Computed values

At the r²SCAN level, Sc3Co3Ge2As [P-62m] shows a volume of 15.5 Å³ per atom. According to r²SCAN, tetragonal HfMn₂Ti [P4/mmm, #123] has a sizes of spin moments (with spin-orbit coupling, Hf) of 0.43 μB, a sizes of spin moments (with spin-orbit coupling, Ti) of 1.19 μB, a sizes of spin moments (with spin-orbit coupling, Mn) of 3.04 μB and a net spin moment (with spin-orbit coupling) of 3.58 μB per formula unit.